Compound; Space group; Case; Theory; Remark; Result
crystalline OsPt on amorphous ZrO2 with 7 O/nm² between them; -; -; DFT-r2SCAN; a learned potential made the glass; vacuum WF of the gate electrode with the dielectric removed 6.505 eV
LaYRe2CSi2; Cm; on the lattice of LaYFe2CSi2; HSE12; -; density of states within about 0.2 eV of the Fermi energy 0.374 states/eV per atom
MgAg2SnTe4; I-42m; -; DFT-PBEsol; -; atomic volume 32.7 Å³/atom
Pt9Ga3B4; P-62c; -; DFT-r2SCAN; -; "position of the reflectivity dip 670 nm; reflectance at the dip minimum 46 %"
MgSiPAs; -; thin (010)-oriented layer, approximately 8 Å in thickness, {110}-oriented in the parent tetragonal frame, antimony in place of the outermost arsenic; DFT-HSE06; -; CBM depth below vacuum 4.08 eV
Fe6InSb; P4/mmm; +3.6% biaxial (001) strain at constant perpendicular cell length; HSE12; doubtful; "elastic strain energy 25.45 meV per atom; avg. in-plane stress (+ = tension) 6.604 GPa"
Fm-3m CaF2(110) on Cc Ga2Se3(010); -; -; r²SCAN+rVV10; -; "work of separation 0.793 J/m^2; shortest interatomic distance across the interface 1.89 angstrom; interface dipole -1.92 eV"
LiCaN; Pnma; -; DFT-r2SCAN; -; "average vibrational frequency of the lithium atoms 433 cm⁻¹; average vibrational frequency of the calcium atoms 218 cm⁻¹; average vibrational frequency of the nitrogen atoms 368 cm⁻¹"
PdGeS; Pca2_1; -; DFT-r2SCAN; -; maximum polar LO phonon wavenumber 354 cm⁻¹
NaEuCr2O8; I-4; -; r²SCAN shifted to the HSE06 gap; -; "n(E ⊥ c) at 589 nm 2.41; real part of the refractive index for E ∥ c at 589 nm 2.27"
discandium trisulfide; P-1; point defect P_S, Wyckoff 2i, at 0.01 0.71 0.88 in direct coordinates; r²SCAN with HSE06 band edges; -; "unpaired electron number in the q = +1 state 0.00; unpaired electron number in the q = 0 state 1; unpaired electron number in the q = -1 state 0.00"
HfSiO4; I41/amd; F on O's site next to P on Si's site; PBE0; "some electrons of F_O–P_Si(-6) may be the host's own; F_O–P_Si(-6) may not be converged; the host may rearrange around F_O–P_Si(-6)"; ε(4-/6-) − Ev 7.35 eV